Calculated properties

- melilite-type Ba2ZnGe2OS6(100) slab, terminated by S over Ba, from the bulk band edges: r2SCAN meta-GGA surface electron affinity 3.70 eV
- monoclinic Cs2Cd2Te2S (C2/m, #12): r2SCAN+rVV10 hole effective mass along [010] 0.38 m₀, m_h at 10° to the (001) plane normal 2.0 m₀, hole effective mass at 10° from the a axis 3.7 m₀
- cubic Zn8Se7S (F-43m, #216), native S interstitial (S_i): r2SCAN with HSE06 band edges (+1/0) CTL above the VBM 0.31 eV, (+1/0) CTL below the CBM 2.16 eV
- monoclinic CsAcGeO4 (P21/m, #11): r2SCAN meta-GGA shortest Ge–O bond length 1.75 Å, shortest Ac–O bond length 2.51 Å, shortest Cs–O bond length 3.16 Å
- rhombohedral CdScAsSe (R3m, #160): DFT-LDA wavenumber of the lowest-lying optical phonon at the Brillouin zone centre (negative if imaginary) 31.22 1/cm
- monoclinic cesium potassium lead oxide CsKPb2O3 (C2, #5): vdW-DF3-opt2 hole effective mass m_h* harmonically averaged over directions 0.366 m₀, enthalpy of mixing ΔH_mix from the I213 end members K2Pb2O3 and Cs2Pb2O3 16.64 meV/atom
- tetragonal LuScAs2O8 (I-4m2, #119), +3% [001]/[100] shear strain: DFT-LDA calculated lowest direct band-gap energy E_dir 3.725 eV
- tetragonal Na9Sr(CN2)5(N3) (P4/mmm, #123), (112) slab: r2SCAN meta-GGA surface energy σ 1.58 J/m^2
- cubic intermetallic VPd6Au(111) slab (Fm-3m, #225), sites: 2: RPA, on RPBE's structures H adsorption energy (RPA) -0.61 eV, RPA adsorption energy of CO -1.32 eV, adsorption energy difference (H minus CO) in the random phase approximation 0.71 eV
- Fm-3m NaCl(100)/Fm-3m PbSe(100) heterostructure: r2SCAN+rVV10 with HSE06 band edges valence band discontinuity ΔE_v (positive if higher in NaCl) -3.36 eV, conduction band discontinuity ΔE_c (positive if higher in NaCl) 3.02 eV
- BiScS3 (R3c): r2SCAN with spin–orbit coupling (remark: The undoped crystal's own electrons and holes change the coefficient by 10 μV/K or more up to 10¹⁸ per cm³ at 900 K, and the second set's often at heavier doping and lower temperature too. Those values hang on the gap, and on giving electrons and holes the same relaxation time. r2SCAN usually makes a gap too narrow. HSE06 gives these bands a gap of 1.61 eV) intrinsic carrier conc. (T = 600 K) 1.5e+15 cm^-3, intrinsic carrier conc. (T = 900 K) 1.4e+17 cm^-3
- monoclinic sodium lithium zirconium selenide Na2Li2ZrSe4 (C2/m, #12): r2SCAN shifted to the HSE06 gap calculated offset of the absorption onset above the band gap 0.07 eV, photon energy hν at the 10 per micron onset of direct absorption 2.87 eV, coefficient of direct absorption for 589 nm light 9.4 per μm, photovoltaic efficiency limit of a 0.5 μm film from direct optical transitions 27.2 %
- Ag4In3 (I4/mmm): r2SCAN meta-GGA interband contribution to ε_2 at 3 eV 7.8, interband contribution to ε_2 at 5 eV 2.0
- Ba3Rh2Ga4 (C2/m): r2SCAN meta-GGA unscreened Drude plasma energy 2.62 eV, minimum Drude plasma frequency over polarization directions 1.88 eV, position of the lowest plasmon resonance 10.97 eV, LSPR quality factor −ε′/ε″ (λ = 633 nm) 0.09, fraction of incident sunlight absorbed by an opaque specimen 45 %, luminous transmittance of a 10 nm thick film 32 %
- triclinic Co2FeV3(PO4)6 (P1, #1): r2SCAN+U formation enthalpy -2.34 eV/atom
- CsIO3 (R3m), -2.4% biaxial strain in the (0001) plane, other dimensions held: PET-OMat-S (machine-learned potential) E_strain 4.224 meV/atom, avg. in-plane stress (+ = tension) -1.377 GPa
- Fe2Ti3Sn(PO4)6 (P1): r2SCAN+U hole effective mass at 11° from [111] 30 m₀, hole effective mass at 6° from [01−1] 49 m₀
- tetragonal lanthanum iron silicide LaFeSi (P4/nmm, #129): r2SCAN meta-GGA DOS at the Fermi level 0.74 per eV per atom
- SrIr2B2 (Fddd), electrons: r2SCAN with spin–orbit coupling (remark: The undoped crystal's own electrons and holes change the coefficient by 10 μV/K or more up to 10²¹ per cm³ at 300 K, up to 10²¹ at 600 K and up to 10²¹ at 900 K, and the second set's often at heavier doping and lower temperature too. Those values, of which some even have their sign reversed, hang on the overlap, and on giving electrons and holes the same relaxation time. r2SCAN can close a real gap. HSE06 gives these bands no gap) thermoelectric power (TEP) at 300 K with doping of 1e+18 per cubic centimetre 17 μV K⁻¹, thermoelectric power (TEP) at 300 K with doping of 1e+19 per cubic centimetre 17 μV K⁻¹, thermoelectric power (TEP) at 300 K with doping of 1e+20 per cubic centimetre 16 μV K⁻¹, thermoelectric power (TEP) at 300 K with doping of 1e+21 per cubic centimetre 10 μV K⁻¹
- B20 RuGe (P213): r2SCAN meta-GGA cell volume per atom 14.3 Å^3/atom
- Os(0001) deposited on ZrO2(101) (tetragonal zirconia structure): r2SCAN+rVV10 (remark: this method failed a lab check: a work of adhesion's change between two substrates) interface separation energy 1.54 J/m^2, W_ad (capped at 2γ_metal) 1.54 J/m^2, equilibrium contact angle 125 °
- monoclinic Tm4O4(BO3)Cl (P21/c, #14), S-for-Cl substitution (SCl): r2SCAN with HSE06 band edges PL band width W(300 K) for electron capture by the 0 state 0.65 eV
- tetragonal strontium copper oxide SrCu2O2 (I41/amd, #141): r2SCANh magnetic moment per atom 0.00 μB/atom
- monoclinic intermetallic Ca2Ir2Zn3Sn (Cm, #8): r2SCAN meta-GGA calculated electronic band gap 0.00 eV
- P-3m1 Sc2C(0001)/Pnma GeS(100) interface: r2SCAN+rVV10 shortest distance across the interface 2.53 Å, interface dipole potential 0.06 eV
- orthorhombic Hg6STe5 (C222, #21): Stillinger-Weber (force field) bulk elastic modulus 46 GPa
- BaSr3Mg2As4 (Cm), on the lattice of BaSr3Mg2P4: r2SCAN meta-GGA (remark: without LO-TO splitting) highest-frequency Γ mode without LO–TO splitting 298 1/cm
- orthorhombic Sc4Se3S (Cmmm, #65): r2SCAN meta-GGA T_c using a Morel–Anderson pseudopotential μ* of 0.10 3.0 K, T_c using a Morel–Anderson pseudopotential μ* of 0.16 1.1 K
- orthorhombic thallium mercury chloride TlHgCl3(010) slab (Pnma, #62), 6.4 Å slab: DFT (PBEsol) surface energy σ 0.11 J/m^2
- monoclinic HfRuI4Br2 (C2/m, #12): r2SCAN+D3(BJ) highest Gamma-point phonon wavenumber of the calculated cell 232.8 1/cm
- inverse Heusler Fe2CoSi (F-43m): BEEF-vdW wavenumber of the lowest-lying optical phonon at the Brillouin zone centre (negative if imaginary) 255.7 1/cm
- Pm-3m YPt3(110)/Pbcn CaB2O4(001) interface: r2SCAN+rVV10 shortest distance across the interface 2.17 Å, interface dipole potential 1.03 eV